AuAg4 in I4/mmm by DFT (PBEsol) => unit cell volume (Z = 2) 167.0 Å³
RuPt8 intermetallic in I4/mmm by PET-OMat-S (machine-learned potential) => unit cell volume 277.4 Å³, number of atoms in the cell 18
CdCu2GeSe4 in Pmn2_1 by PET-OMat-S (machine-learned potential) => unit cell volume 382.0 Å³, number of atoms in the cell 16, volume per atom 23.87 Å³
Ni4CuAgAl6 intermetallic in C2/m by MACE-MPA-0 (machine-learned potential) => unit cell volume 309.4 Å³, number of formula units Z 2, volume per atom 12.89 Å³
t-HfO2 by DFT (PBEsol) => unit cell volume 65.73 Å³, number of formula units Z 2
wurtzite ZnO in P63mc by HSE06 hybrid DFT => unit cell volume (Z = 2) 47.77 Å³
ZrTiIr intermetallic in I4mm by r2SCAN meta-GGA => unit cell volume (6 atoms) 103.8 Å³, volume per atom 17.30 Å³
Na3LiTi2O6 in C2/m by r2SCAN meta-GGA => unit cell volume 247.9 Å³, number of atoms in the cell 24
Mn2O2Se in I4/mmm by r2SCAN meta-GGA => unit cell volume 134.8 Å³, number of atoms in the cell 10
AgGaS2 in P3m1 by r2SCAN meta-GGA => unit cell volume 75.51 Å³, number of atoms in the cell 4, volume per atom 18.88 Å³
sodium hafnium bromide Na2HfBr6 in C2/m by DFT (PBEsol) => unit cell volume 544.7 Å³, number of formula units Z 2, volume per atom 30.26 Å³
Ge3Mg8Si in Pm-3m by r2SCAN meta-GGA => unit cell volume 256.6 Å³, number of formula units Z 1
Sr2PdAlO6 in I4/m by r2SCAN meta-GGA => unit cell volume (Z = 2) 229.6 Å³
LiNa5O10S2 in I4mm by r2SCAN meta-GGA => unit cell volume 443.2 Å³, number of atoms in the cell 36
ZnTe in P6422 by DFT-LDA => unit cell volume 144.4 Å³, number of formula units Z 3
lanthanum platinum germanide La2Pt3Ge in Pmm2 by r2SCAN meta-GGA => unit cell volume 136.0 Å³, number of formula units Z 1, volume per atom 22.67 Å³
FLi3O4S in P-43m by SevenNet-l3i5 (machine-learned potential) => unit cell volume (9 atoms) 92.88 Å³, volume per atom 10.32 Å³
hafnium zirconium nitride HfZrN2 in Fdd2 by DFT (PBEsol) => unit cell volume 740.3 Å³, number of formula units Z 16
Ba2SrZn intermetallic in P4mm by r2SCAN meta-GGA => unit cell volume 187.3 Å³, number of atoms in the cell 4
Ba2Pd12As7 in P-3 by r2SCAN meta-GGA => unit cell volume (21 atoms) 378.4 Å³
W6PtAl intermetallic in P-4m2 by DFT (PBEsol) => unit cell volume (16 atoms) 246.4 Å³, volume per atom 15.40 Å³
HfMn intermetallic in Pm-3m by r2SCAN meta-GGA => unit cell volume 35.68 Å³, number of formula units Z 1
α-Sc by DFT (PBEsol) => unit cell volume (2 atoms) 47.27 Å³
F8GePb in C2/m by PBE+D3 => unit cell volume (Z = 2) 276.6 Å³
L-LiO8Ta3 by r2SCAN meta-GGA => unit cell volume (Z = 4) 549.1 Å³
SSeSn4Te2 in P-1 by MACE-MPA-0 (machine-learned potential) => unit cell volume 235.7 Å³, number of formula units Z 1
platinum lead germanide Pt5PbGe in P4/mmm by MACE-MPA-0 (machine-learned potential) => unit cell volume (7 atoms) 120.6 Å³, volume per atom 17.23 Å³
Br2SSr2 in R-3m by HSE06+D3 => unit cell volume (hexagonal axes, 15 atoms) 497.0 Å³
Ga2Al3BN6 in P3m1 by PET-OMAD-S (machine-learned potential) => unit cell volume 120.6 Å³, number of formula units Z 1
CoNi3Cu2Sn2 in Fmmm by HSE06 hybrid DFT => unit cell volume 413.4 Å³, number of atoms in the cell 32
Ti3MoCu2 intermetallic in P-3m1 by DFT (PBEsol) => unit cell volume (Z = 1) 86.31 Å³
Pb3S2Se2Sn in R-3m by MACE-MPA-0 (machine-learned potential) => unit cell volume (hexagonal axes, 24 atoms) 674.8 Å³